Simulation summary

Formula  Space group  Functional  Result
SnSiS2Te2  #4  DFT-LDA  volume of the unit cell 352.2 Å³; number of atoms in the cell 12
WTe2  Pmn21  r²SCAN+rVV10  volume of the unit cell (Z = 4) 315.8 Å³
Li2MgTiS4  #82  HSE06 hybrid DFT  volume of the unit cell (16 atoms) 342.4 Å³
Hf2TaTiN2  #38  DFT (PBEsol)  volume of the unit cell 166.0 Å³; number of formula units Z 2
CaYCo2Al  #44  r2SCAN meta-GGA  volume of the unit cell (Z = 2) 185.9 Å³; volume per atom 18.59 Å³
Fr2TeCl4  #139  r²SCAN+rVV10  volume of the unit cell 550.6 Å³; number of atoms in the cell 14; volume per atom 39.33 Å³
CdO  #216  PET-OMAD-S (machine-learned potential)  volume of the unit cell 129.5 Å³; number of formula units Z 4
Al6MoO12  #148  r2SCAN meta-GGA  volume of the unit cell (hexagonal axes) 513.7 Å³; number of formula units Z 3